Compound	Space group	Functional	Inverse screening radius [Å⁻¹]
calcite-type gallium borate	R-3c	a fit to the RPA's screening (on r2SCAN's bands)	1.54